Simulation summary

1. YPdAs [#62]: r²SCAN conventional cell volume 230.8 Å³, number of formula units Z 4
2. NaAg2BiBr3Cl3 [#1]: LDA conventional cell volume (10 atoms) 259.0 Å³, volume per atom 25.90 Å³
3. Na2Mg3F8 [C2/m]: r²SCAN conventional cell volume 322.4 Å³, number of formula units Z 2, volume per atom 12.40 Å³
4. Co6LiZnGa4 [#139]: GGA-PBEsol conventional cell volume 269.8 Å³, number of atoms in the cell 24
5. VMoS4 [#6]: r2SCAN+D3(BJ) conventional cell volume 103.5 Å³, number of formula units Z 1
6. manganese disilicide (MnSi2) [#63]: r²SCAN conventional cell volume 142.0 Å³, number of atoms in the cell 12
7. CdInPS [#160]: rev-vdW-DF2 conventional cell volume (hexagonal axes, Z = 3) 315.9 Å³
8. TiW2 [#69]: r²SCAN conventional cell volume 191.9 Å³, number of formula units Z 4, volume per atom 15.99 Å³
9. Cs2GeI3Cl [Imm2]: r2SCAN+rVV10 conventional cell volume 606.6 Å³, number of formula units Z 2, volume per atom 43.33 Å³
10. SrCu2SiS4 [#121]: r²SCAN conventional cell volume (16 atoms) 315.8 Å³, volume per atom 19.74 Å³
11. Al4AsN3 [P-43m]: PET-OMat-S (machine-learned potential) conventional cell volume 106.4 Å³, number of atoms in the cell 8
12. Mn3Rh4Bi [#229]: r2SCAN+rVV10 conventional cell volume (Z = 2) 241.6 Å³
13. ZnPbSn2P3Sb [P1]: r²SCAN conventional cell volume (Z = 1) 219.6 Å³
14. CuAu-ordered copper aluminum sulfide: r²SCAN conventional cell volume (Z = 1) 73.12 Å³, volume per atom 18.28 Å³
15. Ti3VC3 [Cmcm]: HSE conventional cell volume (28 atoms) 307.3 Å³
16. Pb5MgSe3S3 [#123]: PET-MAD-S 1.6 (machine-learned potential) conventional cell volume 324.2 Å³, number of formula units Z 1
17. ZnV2O4 [#141]: PET-OMat-S (machine-learned potential) conventional cell volume 314.9 Å³, number of formula units Z 4, volume per atom 11.24 Å³
18. YCr6Ge6 [#38]: r²SCAN conventional cell volume (26 atoms) 411.3 Å³
19. K3VSe4 [#217]: r²SCAN conventional cell volume 500.4 Å³, number of atoms in the cell 16
20. titania (TiO2) [#62]: Buckingham (force field) (remark: doubtful: it relaxed to a cell whose proportions differ from the given one's by over 8%) conventional cell volume 206.5 Å³, number of atoms in the cell 12
21. LiCr3O8 [#12]: HSE conventional cell volume (Z = 2) 287.8 Å³
22. BaCaAl8 [C2/m]: GGA-PBE conventional cell volume (20 atoms) 451.6 Å³, volume per atom 22.58 Å³
23. LiSiAsSe [#29]: r2SCAN+rVV10 conventional cell volume (16 atoms) 351.4 Å³
24. Hf6Al2O [#164]: GGA-PBEsol conventional cell volume (Z = 1) 162.0 Å³, volume per atom 18.00 Å³
25. Ti3AlB [#221]: LDA conventional cell volume 73.58 Å³, number of formula units Z 1
26. W2RuAg [#65]: SOGGA11 conventional cell volume 124.7 Å³, number of formula units Z 2, volume per atom 15.59 Å³
27. La4Se7S [#1]: GGA-PBEsol conventional cell volume 295.7 Å³, number of formula units Z 1, volume per atom 24.64 Å³
28. MnInPO4 [Pna21]: r2SCAN+U conventional cell volume (Z = 4) 431.8 Å³
29. Pb2(C2O4)F2 [#12]: r2SCAN+rVV10 conventional cell volume 289.2 Å³, number of formula units Z 2
30. Pb2Ge3Si3 [Amm2]: HISS conventional cell volume 400.7 Å³, number of atoms in the cell 16
31. BeCu2ZrS4 [#121]: SevenNet-0 (machine-learned potential) conventional cell volume (16 atoms) 295.4 Å³, volume per atom 18.46 Å³
32. Zr3N [#182]: GGA-PBE conventional cell volume 146.4 Å³, number of formula units Z 2